Crystal  Symmetry  Method  Remark  Result
CsAgCdTe2  I-4m2  PBEsol  -  volume of the unit cell (Z = 2) 321.7 Å³
Li2WO4-IV  -  PBE  -  conventional cell volume 293.2 Å³; number of formula units Z 4
ZrSiC2  P3m1  PBE  -  unit-cell volume 53.82 Å³; number of formula units Z 1; volume per atom 13.45 Å³
AgGa2As2  Cmmm  PET-OMat-S (machine-learned potential)  -  conventional cell volume (10 atoms) 202.0 Å³
La3CuGeSe7  P63  r2SCAN+rVV10  -  cell volume 612.2 Å³; number of formula units Z 2
zinc-blende ZnSe  F-43m  LDA  -  cell volume 174.6 Å³; number of formula units Z 4; volume per atom 21.82 Å³
ScGe  Cmcm  HISS  -  volume of the unit cell (8 atoms) 150.8 Å³
Al2Ga2SbAs3  Pm  GFN1-xTB (tight binding)  -  cell volume 190.7 Å³; number of formula units Z 1; volume per atom 23.83 Å³
Co5Pd3  C2/m  PBEsol  -  unit cell volume 194.5 Å³; number of formula units Z 2
Sn2AlTaO6  R-3  r2SCAN+rVV10  -  unit cell volume (hexagonal axes, Z = 6) 911.4 Å³
Mo2Al3  I4/mmm  r2SCAN+rVV10  -  cell volume V (10 atoms) 151.8 Å³; volume per atom 15.18 Å³
Na2RuZnC6N6  Fm-3m  HSE06  -  unit cell volume (Z = 4) 1189 Å³
Ag2ZnSiSeS3  Cm  r2SCAN+rVV10  -  volume of the conventional unit cell 339.0 Å³; number of atoms in the cell 16; volume per atom 21.19 Å³
LiCo2GaS4  I-42m  HSE06  -  unit cell volume (Z = 2) 314.0 Å³
In3GaPAs3  Pm  PBEsol  -  volume of the unit cell 417.1 Å³; number of formula units Z 2
Ba2MgInZn2Ga4  C222  r2SCAN  -  unit cell volume 474.1 Å³; number of formula units Z 2
Hf3Au2  I4/mmm  PET-OMAD-S (machine-learned potential)  -  unit cell volume 195.0 Å³; number of formula units Z 2
BaZrCu  P4/nmm  MACE-MPA-0 (machine-learned potential)  doubtful: it relaxed to a cell whose proportions differ from the given one's by over 8%  conventional cell volume (Z = 2) 175.2 Å³
Ta4Nb3  I4/mmm  HSE06  -  cell volume (14 atoms) 252.2 Å³
Co2Si  Fm-3m  OFR2  -  unit-cell volume (12 atoms) 141.3 Å³; volume per atom 11.77 Å³
ordered Cd0.25Zn0.75S0.5Se0.5  Cmm2  PBE  -  volume of the conventional unit cell (16 atoms) 370.7 Å³; volume per atom 23.17 Å³
Y2CuGa  Fm-3m  SCAN  -  cell volume 349.0 Å³; number of atoms in the cell 16
Nb3TaVN5  Cm  r2SCAN  -  unit cell volume (20 atoms) 208.7 Å³
AgZn2Al3  P2/m  PET-OMAD-S (machine-learned potential)  doubtful  unit cell volume (6 atoms) 93.12 Å³; volume per atom 15.52 Å³